DFT results

Task: estimate the r2SCAN result for the 119Sn Mössbauer effect in B2CaS6Sn (space group No. 148).
Answer: isomer shift against CaSnO3 or SnO2 (Sn) 1.27 mm/s, quadrupole splitting (Sn) 0.01 mm/s, field gradient Vzz (Sn) -0.078 ×10²¹ V/m² and field gradient's asymmetry (Sn) 0.00